DFT results

Task: estimate the MACE-MPA-0 (machine-learned potential) result for GeSiO4 (#109).
Answer: unit cell volume 213.1 Å³, number of atoms in the cell 24 and volume per atom 8.881 Å³

Q: What does PBEsol give for Nb2VN3 (Immm)?
A: The unit cell volume is 118.8 Å³ and the number of formula units Z is 2.

Q: What does BLYP give for Pb3HfSn2O9 (Cmmm)?
A: The unit cell volume (30 atoms) is 449.4 Å³.

Task: estimate the r2SCAN result for WOF4 (#29).
Answer: unit cell volume (48 atoms) 802.1 Å³

Task: estimate the r2SCAN result for Re2WMg2O12 (#14).
Answer: unit cell volume 1149 Å³ and number of formula units Z 4

Q: What does HSE06 give for AlAuTa (#194)?
A: The unit cell volume is 99.25 Å³ and the number of atoms in the cell is 6.

Task: estimate the r2SCAN result for TaNa2H6 (#189).
Answer: unit cell volume 83.70 Å³ and number of formula units Z 1

Q: What does PET-OMat-S+D3(BJ) (machine-learned potential) give for GaCsTeS (#9)?
A: The unit cell volume (Z = 4) is 568.4 Å³.

Q: What does PBEsol give for Ni3Sn-type AlLa3?
A: The unit cell volume is 233.1 Å³ and the number of formula units Z is 2.

Task: estimate the r2SCAN result for Hg2AuBi (F-43m).
Answer: unit cell volume (Z = 4) 385.2 Å³

Q: What does r2SCAN give for Ni12TbB6 (#166)?
A: The unit cell volume (hexagonal axes) is 562.0 Å³, the number of atoms in the cell is 57 and the volume per atom is 9.860 Å³.

Q: What does PW91 give for stishovite (SiO2) (#136)?
A: The unit cell volume is 47.78 Å³ and the number of formula units Z is 2.

Q: What does r2SCAN+rVV10 give for ThH2Br2 (R-3m)?
A: The unit cell volume (hexagonal axes, Z = 3) is 314.4 Å³ and the volume per atom is 20.96 Å³.

Q: What does PET-OMat-S+D3(BJ) (machine-learned potential) give for BiSb3Se6 (#160)?
A: The unit cell volume (hexagonal axes) is 806.8 Å³, the number of atoms in the cell is 30 and the volume per atom is 26.89 Å³.

Q: What does r2SCAN give for Cu2NaKRb2As2 (#6)?
A: The unit cell volume is 226.7 Å³ and the number of atoms in the cell is 8.

Q: What does PBEsol give for Zn4CdS4Te (#5)?
A: The unit cell volume (20 atoms) is 436.5 Å³ and the volume per atom is 21.83 Å³.

Q: What does r2SCAN give for CaTl4F6 (#148)?
A: The unit cell volume (hexagonal axes) is 717.1 Å³, the number of atoms in the cell is 33 and the volume per atom is 21.73 Å³.

Q: What does PET-OMat-S (machine-learned potential) give for Ga2PdCaSi (#44)?
A: The unit cell volume is 187.4 Å³ and the number of formula units Z is 2.

Q: What does PBEsol give for Ba2MgRhO6 (Fm-3m) (remark: not the ground state)?
A: The unit cell volume is 512.3 Å³ and the number of formula units Z is 4.

Q: What does r2SCAN give for GaBaN (#63)?
A: The unit cell volume (Z = 4) is 272.4 Å³ and the volume per atom is 22.70 Å³.

Task: estimate the PBEsol result for MgAg2ZrSe4 (I-4).
Answer: unit cell volume 424.7 Å³ and number of atoms in the cell 16

Task: estimate the PBEsol result for VPbO2 (R-3m).
Answer: unit cell volume (hexagonal axes, 12 atoms) 170.9 Å³ and volume per atom 14.24 Å³

Task: estimate the r2SCAN+D4 result for CdP4 (P21/c).
Answer: unit cell volume 203.7 Å³, number of atoms in the cell 10 and volume per atom 20.37 Å³

Q: What does PBEsol give for InCu2TlCl6 (#148)?
A: The unit cell volume (hexagonal axes, 30 atoms) is 810.0 Å³.